Simulation summary

Compound; Space group; Functional; Lowest photon energy with direct absorption coefficient α_dir ≥ 1 μm⁻¹ [eV]; Calculated excess of the optical onset over the energy gap [eV]; Lowest photon energy with direct absorption coefficient α_dir ≥ 10 μm⁻¹ [eV]; Direct absorption coefficient at 589 nm [per μm]; Limiting efficiency of a 0.5-micrometre-thick solar cell based on the direct absorption spectrum [%]
Ca2SiSe4; Ama2, orthorhombic; r²SCAN+rVV10 shifted to the HSE06 gap; 3.82; 0.59; 4.07; 0.00; 0.3